First-principles data

MS1 gives trigonal RbLiCdS<sub>2</sub> [P3m1] a hole mass (harmonic mean over directions) of 0.774 m_e.

WC predicts that monoclinic RbAuSeS<sub>2</sub> [C2/c] has a hole mass (harmonic mean over directions) of 1.296 m_e.

HSE06 predicts that triclinic Mg<sub>2</sub>Al<sub>3</sub>GaS<sub>4</sub>Se<sub>4</sub> [P1] (remark: doubtful) has a hole mass (harmonic mean over directions) of 1.282 m_e.

HSE06 gives monoclinic Ag<sub>2</sub>AcScSe<sub>4</sub> [P2/m] (remark: doubtful) a hole mass (harmonic mean over directions) of 0.314 m_e.

PBEsol predicts that orthorhombic PtSnO [Pca2<sub>1</sub>] has a hole mass (harmonic mean over directions) of 1.100 m_e.

r2SCAN predicts that Mg4GeSe5 [I4/m] has a hole mass (harmonic mean over directions) of 0.217 m_e, a shear modulus (Hill average) of 44.03 GPa, a Young's modulus (Hill average) of 107.8 GPa, a highest zone-centre vibration of the computed cell of 235.8 cm⁻¹, a Poisson's ratio (Hill average) of 0.225 and a longitudinal speed of sound in a polycrystal of 5.268 km/s.

PBEsol predicts that tetragonal ordered In<sub>0.25</sub>Ga<sub>0.75</sub>P [P-4m2] has a hole mass (harmonic mean over directions) of 0.195 m_e.

HSEsol gives orthorhombic CaCd<sub>3</sub>O<sub>4</sub> [Pmmm] (remark: doubtful) a hole mass (harmonic mean over directions) of 0.698 m_e.

r2SCAN predicts that orthorhombic PdGeS [Pca2<sub>1</sub>] (remark: doubtful: the gap is so narrow that the bands may be inverted) has a hole mass (harmonic mean over directions) of 0.369 m_e.

HSE06 predicts that rhombohedral Ag<sub>3</sub>GeF<sub>7</sub> [R3m] (remark: doubtful) has a hole mass (harmonic mean over directions) of 3.416 m_e.

r2SCAN predicts that rhombohedral ScGe<sub>3</sub>O<sub>6</sub>H<sub>3</sub> [R3m] (remark: doubtful) has a hole mass (harmonic mean over directions) of 4.142 m_e.

mBEEF predicts that orthorhombic Ga<sub>2</sub>AlSb<sub>2</sub>As [Imm2] has a hole mass (harmonic mean over directions) of 0.125 m_e.